Simulation summary

At the r2SCAN+SOC level, AgAu (I4_1/amd, no. 141) shows a cell volume V (Z = 4) of 138.2 Å³. At the PBE level, Mo2TaSi6 (C222, no. 21) shows a cell volume V (18 atoms) of 251.1 Å³. According to r2SCAN, Pd4CaBa (F-43m, no. 216) has a cell volume V of 484.8 Å³, a number of formula units Z of 4 and a volume per atom of 20.20 Å³. According to PBE, CaPt4Cd4 (I4/mmm) has a cell volume V (18 atoms) of 335.7 Å³ and a volume per atom of 18.65 Å³. According to vdW-DF2, TiZrGe (P4/nmm, no. 129) has a cell volume V (Z = 2) of 115.7 Å³. According to PBEsol, In3Al2P4As (R3m) has a cell volume V (hexagonal axes, 30 atoms) of 715.2 Å³. At the r2SCAN level, Y3MgRh4 (R-3m) shows a cell volume V (hexagonal axes, 24 atoms) of 448.6 Å³. According to r2SCAN, Al2Pt3 (P6_3/mmc, no. 194) has a cell volume V of 329.0 Å³ and a number of formula units Z of 4. At the r2SCAN level, AlCu3Ni3Ru (R3m, no. 160) shows a cell volume V (hexagonal axes, 24 atoms) of 278.7 Å³ and a volume per atom of 11.61 Å³. According to r2SCAN+D3(BJ)-ATM+SOC, 2H-tin disulfide (P-3m1, no. 164) has a cell volume V (Z = 1) of 69.70 Å³. At the r2SCAN level, LiNa2SbSe4 (I-4, no. 82) (remark: doubtful: it relaxed to a cell whose proportions differ from the given one's by over 8%) shows a cell volume V (16 atoms) of 442.4 Å³. At the PET-MAD-S 1.6 (machine-learned potential) level, AlTl8 (C2/m, no. 12) (remark: doubtful: it relaxed to a cell whose proportions differ from the given one's by over 8%) shows a cell volume V of 528.5 Å³, a number of formula units Z of 2 and a volume per atom of 29.36 Å³. According to rigid-ion Morse (force field), MgZnSi2O6 (Cm) has a cell volume V of 200.8 Å³ and a number of atoms in the cell of 20. At the LDA level, Zr2CS MAX phase (P63/mmc) shows a cell volume V (8 atoms) of 118.5 Å³. At the r2SCAN level, NiAgRu2 (P4mm, no. 99) shows a cell volume V (Z = 1) of 55.00 Å³ and a volume per atom of 13.75 Å³. At the r2SCAN level, silver gallium selenide (P-4m2, no. 115) shows a cell volume V (4 atoms) of 99.25 Å³.